- ordered In0.125Al0.875As in F-43m, temperature: 300, mass of: In, mass: 4.0: Boltzmann equation in r2SCAN+rVV10, with In's mass set to 4 relative weight of four-phonon processes in the scattering of heat-conducting phonons at room temperature after changing the mass of one atomic species (r2SCAN Boltzmann transport) 13.9 %, phonon MFP at 50% κ_L accumulation at room temperature from the r2SCAN BTE with the atomic mass of one element modified 396.8 nm, lattice thermal conductivity along the a axis at room temperature from the Boltzmann transport equation in r2SCAN with the atomic mass of one element changed 63.97 W/(m K), b-axis lattice thermal conductivity at room temperature (BTE, r2SCAN) with the atomic mass of one element changed 63.97 W/(m K), lattice thermal conductivity along the c axis at room temperature (BTE, r2SCAN, one element's mass modified) 63.97 W/(m K)